compound	symmetry	theory	result
CaSiO<sub>3</sub> (calcium metasilicate)	I4<sub>1</sub>/a	HSE06	cell volume 1765 Å³; number of atoms in the cell 160; volume per atom 11.03 Å³
YInS3	P21/m	r2SCAN+rVV10	unit-cell volume (Z = 2) 272.8 Å³
C<sub>12</sub>H<sub>11</sub>N<sub>3</sub>OS	P-1	r2SCAN+rVV10	unit cell volume 529.8 Å³; number of formula units Z 2
LiNiPO<sub>4</sub> (lithium nickel phosphate)	Pnma	AM05	cell volume V 272.7 Å³; number of atoms in the cell 28; volume per atom 9.740 Å³
NiBi<sub>2</sub>	C2/m	r2SCAN+rVV10	conventional cell volume 281.8 Å³; number of formula units Z 4; volume per atom 23.48 Å³
Hg2TeSe	P-4m2	SevenNet-l3i5 (machine-learned potential)	cell volume V 135.7 Å³; number of atoms in the cell 4
Y2In3N5	P2/m	r2SCAN	unit cell volume 303.0 Å³; number of formula units Z 2
tetragonal zirconia	-	HSEsol	unit cell volume 65.22 Å³; number of atoms in the cell 6
InVO<sub>3</sub>	P4mm	r2SCAN+U	volume of the unit cell (Z = 1) 65.05 Å³
BaSrFe<sub>4</sub>O<sub>8</sub>	P312	r2SCAN+U	cell volume V (14 atoms) 220.6 Å³
Cs2Mg3Zr2S8	P-1	r2SCAN	unit-cell volume 420.5 Å³; number of formula units Z 1
NaBO<sub>2</sub> (sodium metaborate)	Cmc2<sub>1</sub>	HSE06	volume of the conventional unit cell 210.6 Å³; number of formula units Z 4
FeOsSi<sub>4</sub>	Cmce	r2SCAN	unit-cell volume 633.1 Å³; number of atoms in the cell 48; volume per atom 13.19 Å³
Cu<sub>2</sub>SiS<sub>2</sub>Te	Imm2	SevenNet-0 (machine-learned potential)	conventional cell volume (12 atoms) 248.6 Å³
K<sub>6</sub>EuBr<sub>8</sub>	Fm-3m	r2SCAN+rVV10	conventional cell volume 2225 Å³; number of atoms in the cell 60
Sr<sub>3</sub>V<sub>2</sub>P<sub>2</sub>O<sub>6</sub>	C2/m	r2SCAN+U	conventional cell volume (Z = 2) 431.3 Å³